First-principles data

Task: estimate the DFT (r2SCAN) result for SC16 gallium arsenide.
Answer: lattice constant a 6.961 Å, density 5.696 g/cm³, mean distance to the nearest neighbour 2.415 Å and shortest distance between two atoms 2.415 Å
In experiments on GaAs (F-43m), the density is 5.32 g/cm³ (semi-insulating).